Computed values

WSe3 (space group Pm-3m), +2.4% biaxial strain in the (001) plane by r²SCAN+SOC => V/N 30.9 A^3/atom
InMo3Se3 (space group P63/m), holes by HSE06 + SOC => maximum PF/τ at 600 K 0.65 ×10¹⁰ W/(m K² s), maximum PF/τ at 900 K 0.090 ×10¹⁰ W/(m K² s)
In2BiSe (space group I41/amd) by r²SCAN+rVV10 => σ_abs/V for a small spherical nanoparticle in water at λ = 400–700 nm 11 μm²/μm³, σ_abs/V for a small spherical nanoparticle in water at λ = 700–1350 nm 6.0 μm²/μm³
Al6Ge5 (space group R-3c) by r²SCAN => average linear thermal expansion coefficient at 100 K 3.8 10⁻⁶/K, average linear thermal expansion coefficient at 200 K 7.4 10⁻⁶/K, average linear thermal expansion coefficient at room temperature 8.6 10⁻⁶/K, average linear thermal expansion coefficient at 400 K 9.1 10⁻⁶/K, average linear thermal expansion coefficient at 500 K 9.3 10⁻⁶/K, average linear thermal expansion coefficient at 700 K 9.5 10⁻⁶/K
Y2ZnSb (space group #38) by r²SCAN+rVV10 => elastic modulus c11 131 GPa, elastic modulus c12 62.0 GPa, elastic modulus c13 26.7 GPa, elastic modulus c22 110 GPa, elastic modulus c23 45.2 GPa, elastic modulus c33 153 GPa
8H-ZnS (space group P63mc), +1.6% biaxial strain in the (11-20) plane, other dimensions held by PBEsol => lowest zone-center optical phonon frequency (negative if imaginary) 33.38 cm^-1, mean high-frequency relative permittivity 6.097, n_avg (long-wavelength limit, mean over directions) 2.469; vs experimental value: unstrained ZnS (cubic, F-43m): refractive index = 2.36 (polycrystal, at 600 nm, CVD, hot isostatically pressed, multispectral grade); unstrained ZnS (phase not stated): electronic permittivity = 5.13 (square of refractive index)
Mg2Sn2Sb3N (space group #5) by r²SCAN => net spin moment 0.00 μ_B/atom
BaMg2Si2O7 (space group #15) by GW (G0W0 from r²SCAN) => theoretical energy gap 7.30 eV